Simulation summary

Task: estimate the r2SCAN result for InP.
Answer: unit cell volume (Z = 4) 206.0 Å³ and volume per atom 25.75 Å³

Q: What does PBE give for SiSn (P3m1)?
A: The cell volume is 166.5 Å³ and the number of atoms in the cell is 6.